| formula | space group | case | method | remark | formation energy [eV per atom] |
|---|---|---|---|---|---|
| cubic LiTl2ScF6 | Fm-3m, #225 | - | DFT (r2SCAN) | - | -3.12 |
| trigonal Pb3Zn3Se5Te | P3m1, #156 | - | hybrid DFT (HSE06) | - | -0.55 |
| monoclinic Sn7GeAs8Se8 | P2, #3 | - | r2SCAN+D3(BJ) | - | -0.23 |
| orthorhombic Y2MnCuSi4 | Amm2, #38 | - | PET-OMat-S (machine-learned potential) | - | -0.56 |
| Mg6IrIn2 | Immm | - | DFT (r2SCAN) | - | -0.13 |
| C10H10Au2Cl2N2Se2 | P-1 | - | SCAN+rVV10 | doubtful: it includes the strain energy of another functional's geometry | -0.04 |
| rhombohedral KYIn2Cl6 | R3, #146 | R3 atomic arrangement with 70% mixed pairs | DFT-PBEsol | doubtful: it relaxed to a cell whose proportions differ from the given one's by over 8% | -1.67 |
| triclinic Sm(NH2SO3)3·H2O | P-1, #2 | - | r2SCAN+rVV10 | - | -1.29 |
| rhombohedral InAlO3 | R3c, #161 | - | DFT (LDA) | - | -2.63 |
| tetragonal ordered Cs0.5Rb0.5Au | P4/mmm, #123 | - | PET-OMAD-S (machine-learned potential) | - | -0.13 |
| NaLiSi4N6 | P31 | - | DFT (r2SCAN) | - | -1.24 |
| rhombohedral WPt2Al4 | R-3m, #166 | - | hybrid DFT (HSE06) | - | -0.68 |